DFT results

r²SCAN gives Ag2 Ba1 (P6/mmm, no. 191) a mean Ba Bader volume of 29.0 Å³ and a mean Ag Bader volume of 30.1 Å³.
r²SCAN gives Ga4 Ge1 Ru5 (P4/mmm, no. 123) a mean imaginary dielectric constant ε₂ due to interband transitions at wavelengths of 800 to 2500 nm of 7.8.
r²SCAN gives Ag2 Mg4 Zn3 (P-3m1, no. 164) an Ag 4d partial density of states at the Fermi level per eV per Ag atom of 0.023 and a Zn 3d partial density of states at the Fermi level per eV per Zn atom of 0.004.
r²SCAN predicts that Cd1 Cr2 S1 Se3 (Imm2, no. 44) has an electron effective mass along [100] of 0.53 m0, an electron effective mass along [010] of 0.62 m0 and an electron effective mass along the c axis of 0.75 m0.
HSE gives Br5 Fr2 Nb1 Se1 (I4mm, no. 107) a volume of 38.6 A^3/atom.
r²SCAN gives Fe8 W3 Zr1 (P3m1, no. 156) a ⟨q_Bader⟩(Zr) of 1.52 e, a ⟨q_Bader⟩(W) of 0.07 e and a ⟨q_Bader⟩(Fe) of -0.22 e.
HSE predicts that Ba3Ta2S7 (Cmmm) has a theoretical energy gap of 0.00 eV.
HSE06+BSE gives F6 In1 Ta1 (Fm-3m, no. 225) a ground-state direct-exciton binding energy of 1.817 eV, an excitation energy of the lowest-lying bright excitonic state of 3.428 eV and a n at 589 nm including e–h interaction of 1.652.
PET-OMAD-S (machine-learned potential) predicts that Cu2HgGeS2Te2 (Fmm2) has a volume of 23.6 A^3/atom.
r²SCAN+U+rVV10 predicts that CuSiF6·4H2O (P2_1/c, no. 14) has a theoretical energy gap of 3.35 eV.
r²SCAN gives Mo3S4 (R-3) a closest Mo–S contact distance of 2.42 angstrom.
r²SCAN+DMFT at 600 K with a fixed double counting, paramagnetic gives Al5 Ti3 (Pmmm, no. 47) a charge gap of the paramagnetic DMFT solution of 0.0 eV, a mass enhancement m*/m from DFT+DMFT of 1.19, a linear specific-heat coefficient γ (DMFT, per f.u.) of 11.3 mJ/(mol K²), a largest instantaneous local magnetic moment along one axis from DMFT of 1.62 μB and a largest long-time local moment (z component, paramagnetic DMFT) of 0.23 μB.